Calculated properties

Compound & Symmetry & System & Theory & Remark & Result \\
\hline
ordered Mg$_{0.25}$Zn$_{0.75}$O & P$\bar{4}$m2 & (001)-plane biaxial strain: +1% & vdW-DF2 & - & energy relative to the unstrained cell 0.802 meV/atom; mean in-plane stress, positive in tension 1.057 GPa \\
NiAs-type barium oxide & - & uniaxial strain ε = +2.4% along [1$\bar{1}$00] & WC & - & energy relative to the unstrained cell 2.865 meV/atom; uniaxial stress, positive in tension 1.893 GPa \\
In$_3$AgNiRh & Amm2 & (001)-plane biaxial strain: +1% & r²SCAN & doubtful & energy relative to the unstrained cell 1.968 meV/atom \\